Tl2I3Br (P21/m)
functional: r2SCAN+rVV10
energy of formation: -0.5 eV per atom

TiNbHfN3 (I4mm)
functional: GGA-PBEsol
energy of formation: -1.6 eV per atom

PdMgCsF5 (Pnma)
functional: r2SCAN+rVV10
energy of formation: -2.8 eV per atom

SrS2 (I4/mcm)
functional: r2SCAN meta-GGA
energy of formation: -1.6 eV per atom

BiCdNi4 (F-43m)
functional: r2SCAN meta-GGA
energy of formation: 0.2 eV per atom

lanarkite-type Pb2O5Se
functional: HSE06 hybrid DFT
energy of formation: -1.0 eV per atom

TaTlOI4 (C2)
functional: r2SCAN+rVV10
energy of formation: -1.1 eV per atom

Pt2La3Ge5 (Cmcm)
functional: r2SCAN meta-GGA
energy of formation: -1.0 eV per atom

luzonite (Cu3AsS4)
functional: HSEsol
energy of formation: -0.3 eV per atom
expt.: Cu3AsS4 (phase not stated): formation enthalpy -172.2 kJ/mol (298 K, EMF)

PbCa2F6 (P-62m)
functional: HSE06 hybrid DFT
energy of formation: -3.4 eV per atom

Ge2O3S (C2)
functional: r2SCAN meta-GGA
energy of formation: -1.4 eV per atom

WLiRbO4 (F-43m)
functional: r2SCANh
energy of formation: -2.4 eV per atom

TlSm (Pm-3m)
functional: GGA-PBE
energy of formation: -0.4 eV per atom

LiAlC2O6 (R-3)
functional: r2SCAN+rVV10
energy of formation: -2.1 eV per atom

CsSnF3 (Pm-3m)
functional: r2SCAN+rVV10
energy of formation: -2.6 eV per atom

Cu3BaK2Sb3 (R-3c)
functional: r2SCAN+rVV10
energy of formation: -0.4 eV per atom